Calculated properties

Q: What does r2SCAN give for hexagonal lanthanum oxysulfide?
A: The frequency shift per unit pressure of the highest Gamma-point phonon is 2.33 cm⁻¹ per GPa, the Gruneisen parameter of the highest-frequency Gamma-point phonon is 0.60, the pressure-induced shift rate of the highest-frequency Raman peak is 2.74 cm⁻¹ per GPa, the min. mode Gruneisen parameter at Γ (wavenumbers over 50 cm⁻¹) is 0.60, the bulk modulus B under hydrostatic conditions is 105 GPa and the maximum zone-center phonon frequency without the nonanalytic correction is 408 cm⁻¹.

Q: What does PBEsol give for gamma-vanadium dihydride?
A: The frequency shift per unit pressure of the highest Gamma-point phonon is 7.61 cm⁻¹ per GPa, the Gruneisen parameter of the highest-frequency Gamma-point phonon is 1.05, the pressure-induced shift rate of the highest-frequency Raman peak is 7.61 cm⁻¹ per GPa, the min. mode Gruneisen parameter at Γ (wavenumbers over 50 cm⁻¹) is 1.05, the bulk modulus B under hydrostatic conditions is 190 GPa and the maximum zone-center phonon frequency without the nonanalytic correction is 1384 cm⁻¹.

Q: What does r2SCAN give for orthorhombic PbGa2S4 (Cccm)?
A: The frequency shift per unit pressure of the highest Gamma-point phonon is 6.45 cm⁻¹ per GPa, the Gruneisen parameter of the highest-frequency Gamma-point phonon is 0.66, the pressure-induced shift rate of the highest-frequency Raman peak is 6.45 cm⁻¹ per GPa, the min. mode Gruneisen parameter at Γ (wavenumbers over 50 cm⁻¹) is -0.11, the bulk modulus B under hydrostatic conditions is 41 GPa and the maximum zone-center phonon frequency without the nonanalytic correction is 403 cm⁻¹.

Q: What does r2SCAN give for trigonal Ce2N2S (P-3m1)?
A: The frequency shift per unit pressure of the highest Gamma-point phonon is 1.66 cm⁻¹ per GPa, the Gruneisen parameter of the highest-frequency Gamma-point phonon is 0.42, the pressure-induced shift rate of the highest-frequency Raman peak is 2.75 cm⁻¹ per GPa, the min. mode Gruneisen parameter at Γ (wavenumbers over 50 cm⁻¹) is 0.42, the bulk modulus B under hydrostatic conditions is 121 GPa and the maximum zone-center phonon frequency without the nonanalytic correction is 481 cm⁻¹.

Q: What does r²SCAN+rVV10 give for monoclinic Li3TlCl6 (C2/m)?
A: The frequency shift per unit pressure of the highest Gamma-point phonon is 9.19 cm⁻¹ per GPa, the Gruneisen parameter of the highest-frequency Gamma-point phonon is 0.64, the pressure-induced shift rate of the highest-frequency Raman peak is 11.41 cm⁻¹ per GPa, the min. mode Gruneisen parameter at Γ (wavenumbers over 50 cm⁻¹) is 0.17, the bulk modulus B under hydrostatic conditions is 23 GPa and the maximum zone-center phonon frequency without the nonanalytic correction is 332 cm⁻¹.